formula & space group & case & theory & remark & theoretical energy band gap [eV] & experiment \\
\hline
Na$_{2}$Si(O$_{2}$)$_{3}$ & P321 & - & HSE & - & 4.47 & - \\
SnSi4Ge5 & I-4m2 & -3.6% biaxial strain in the (001) plane, other dimensions held & HSE & doubtful: the step to a band edge, which was taken from another method's bands, may not hold here & 0.69 & - \\
Rb$_{2}$Ni$_{3}$Se$_{4}$ & Fmmm & start: HSE06 & GW (G0W0 from HSE06) & - & 2.01 & - \\
antifluorite lithium telluride & - & 3 GPa & HSE06@PBE & - & 2.99 & - \\
tetragonal rutile tin dioxide & - & start: r²SCAN & GW (G0W0 from r2SCAN) & - & 3.41 & band gap 3.5 eV (rutile) \\
La$_{2}$MgPtO$_{6}$ & P2$_{1}$/c & - & HSE & - & 3.90 & - \\
GeSSe & P3m1 & ε_[11-20] = +1%, uniaxial & r2SCAN+rVV10 & - & 0.00 & - \\
zinc-blende ZnSe & F-43m & - & DD-RSH-CAM with spin-orbit coupling & - & 2.91 & band gap 2.58 eV (sphalerite, at Γ) \\
CaHfO$_{3}$ (calcium hafnate) & R3c & - & an optimally tuned hybrid with spin-orbit coupling & - & 7.25 & - \\
AgCdScI$_{6}$ & P1 & - & HSE & - & 2.90 & - \\
Al$_{3}$PAs$_{2}$ & P3m1 & ε$_{biax}$ = +2% in the (10-10) plane, all other strains zero & HSE06+D3(BJ) & - & 2.00 & - \\
RuCo$_{3}$Si$_{4}$ & R3 & under biaxial strain of +1% in the (0001) plane & LDA & - & 0.00 & - \\
TiNbSbO$_{6}$ & P2$_{1}$/c & - & r²SCAN & - & 2.11 & - \\
MgGaF3 & R3m & - & HSE & - & 4.66 & - \\
BaIn$_{2}$Br$_{4}$ & Pmn2$_{1}$ & - & HSE & - & 2.16 & - \\
CaYNi$_{4}$Si$_{4}$ & P4/mmm & - & r²SCAN & - & 0.00 & - \\